| formula | theory | remark | result |
|---|---|---|---|
| Pa-3 PdAs2(111) on Fm-3m Li2Se(111) | r2SCAN+rVV10 | this method failed a lab check: work of separation | work of separation 0.90 J/m² |
| Ir(111) [Fm-3m]/RuO2(101) [P42/mnm] | r2SCAN+rVV10 | - | work of separation 2.57 J/m²; shortest distance across 1.98 Å; contact potential 0.29 eV |
| InGaSb2(100) [P-4m2] [zincblende (110)]/Sb2Te3(0001) [R-3m] | r2SCAN+rVV10 | - | work of separation 0.24 J/m²; shortest distance across 3.35 Å |
| BiNbO4(010) [Pnna]/MoSe2(0001) [P63/mmc] | r2SCAN+rVV10 | - | work of separation 0.262 J/m²; shortest distance across 3.39 Å; interface dipole -0.0326 eV |
| R-3m Sr3P2O8(01-15) on I4/mmm Ba2ZnN2(110) | r2SCAN+rVV10 | - | work of separation 0.849 J/m²; shortest distance across 2.56 Å; interface dipole 1.10 eV |
| Im-3m Na(100) on I-4 BPO4(100) | r2SCAN+rVV10 | this method failed a lab check: work of separation | work of separation 0.492 J/m² |
| Fm-3m ZrO2(111) on R-3m AgScO2(0001) | r2SCAN+rVV10 | - | work of separation 0.96 J/m²; shortest distance across 2.03 Å; interface dipole 0.00 eV |
| bilayer hBN | r2SCAN+rVV10 | this method failed a lab check: work of separation | work of separation 0.307 J/m² |
| Ba2ZnN2(001) [I4/mmm]/ZnAl2Te4(100) [I-4] | r2SCAN+rVV10 | - | work of separation 0.461 J/m²; shortest distance across 2.97 Å; interface dipole -3.03 eV |
| CdSe(110) [F-43m]/SiC(110) [F-43m] | r2SCAN+rVV10 | - | work of separation 1.35 J/m²; shortest distance across 2.23 Å; interface dipole -0.497 eV |
| Cmcm ZrSi(010) on R-3m CuGaO2(01-12) | r2SCAN+rVV10 | this method failed a lab check: work of separation | work of separation 1.36 J/m² |
| Fd-3m LaNi2(110) on Pnma Ca2Ge(011) | r2SCAN+rVV10 | this method failed a lab check: work of separation | work of separation 1.50 J/m² |
| P63mc ZnO(11-20) on P-3m1 Ba3MgNb2O9(0001) | r2SCAN+rVV10 | - | work of separation 1.37 J/m²; shortest distance across 2.06 Å; interface dipole 3.07 eV |
| Ni(111)/Na2O(110) (antifluorite structure) interface | r2SCAN+rVV10 | this method failed a lab check: a work of adhesion's change between two substrates | work of separation 1.23 J/m²; work of adhesion (at most twice the metal's surface energy) 1.23 J/m²; contact angle 120 degrees |
| Nb(110)/C-terminated WC(0001) (tungsten carbide structure) interface | r2SCAN+rVV10 | this method failed its lab check | work of separation 8.07 J/m²; work of adhesion (at most twice the metal's surface energy) 4.96 J/m²; contact angle 0 degrees |
| Cu(111) on Ru-ended RuSi(111) (caesium chloride structure) | r2SCAN+rVV10 | - | work of separation 3.10 J/m²; work of adhesion (at most twice the metal's surface energy) 3.10 J/m²; contact angle 48 degrees; spacing 2.02 Å |
| RbErO2(10-11) [R-3m]/AgAlSe2(110) [I-42d], fit 2 | r2SCAN+rVV10 | - | work of separation 0.801 J/m²; shortest distance across 1.74 Å; interface dipole -3.28 eV |
| AlNbO4(20-1) [C2/m]/Y3GaO6(110) [Cmc21] | r2SCAN+rVV10 | - | work of separation 0.80 J/m²; shortest distance across 1.89 Å; interface dipole 0.38 eV |
| Ag2SeO4(011) [Fddd]/GaSb(110) [F-43m] | r2SCAN+rVV10 | - | work of separation 0.985 J/m²; shortest distance across 1.96 Å; interface dipole 0.485 eV |
| SiTe2(0001) [P-3m1]/Cu(111) [Fm-3m], fit 2 | r2SCAN+rVV10 | - | work of separation 1.67 J/m²; shortest distance across 2.45 Å; contact potential 0.285 eV |
| CoAl2O4(110) [Fd-3m]/InGaP2(112) [P-4m2] [zincblende (110)] | r2SCAN+rVV10 | - | work of separation 1.28 J/m²; shortest distance across 1.92 Å; interface dipole -0.08 eV |
| Au(111) on W-ended W2B(001) (CuAl2 structure) | r2SCAN+rVV10 | - | work of separation 3.86 J/m²; work of adhesion (at most twice the metal's surface energy) 2.45 J/m²; contact angle 0 degrees; spacing 2.27 Å |
| RuAl(110) [Pm-3m]/ScGe(010) [Cmcm] | r2SCAN+rVV10 | - | work of separation 2.98 J/m²; shortest distance across 2.48 Å; contact potential 1.94 eV |
| P63/mmc AuSn(10-11) on Im-3m Ta(100) | r2SCAN+rVV10 | - | work of separation 3.56 J/m²; shortest distance across 2.74 Å; contact potential 0.717 eV |
| Hf(0001) [P63/mmc]/AlGa3N4(010) [Cm] [wurtzite (11-20)] | r2SCAN+rVV10 | this method failed a lab check: work of separation | work of separation 3.15 J/m² |
| Sb(0001) on CeO2(110) (fluorite structure) | r2SCAN+rVV10 | this method failed a lab check: a work of adhesion's change between two substrates | work of separation 0.41 J/m²; work of adhesion (at most twice the metal's surface energy) 0.41 J/m²; contact angle 69 degrees |
| HfN(100) [Fm-3m]/TiW(100) [Fd-3m] [bcc (100)] | r2SCAN+rVV10 | - | work of separation 5.03 J/m²; shortest distance across 2.16 Å; contact potential -1.67 eV |
| Ir(111) [Fm-3m]/SrSn2As2(0001) [R-3m] | r2SCAN+rVV10 | - | work of separation 2.17 J/m²; shortest distance across 2.55 Å; contact potential 1.80 eV |
| Pt(111) [Fm-3m]/Ag(111) [Fm-3m], fit 2 | r2SCAN+rVV10 | - | work of separation 3.51 J/m²; shortest distance across 2.82 Å; contact potential 1.25 eV |
| Mg2GeO4(111) [Fd-3m]/Ba5Ta4O15(0001) [P-3m1] | r2SCAN+rVV10 | - | work of separation 2.45 J/m²; shortest distance across 1.92 Å; interface dipole 0.315 eV |
| MgO(100) [Fm-3m]/CuGaO2(01-12) [R-3m] | r2SCAN+rVV10 | - | work of separation 1.59 J/m²; shortest distance across 1.98 Å; interface dipole -1.71 eV |
| MgB7(011) [Imma]/InAs(110) [F-43m] | r2SCAN+rVV10 | - | work of separation 1.69 J/m²; shortest distance across 2.14 Å; interface dipole 0.906 eV |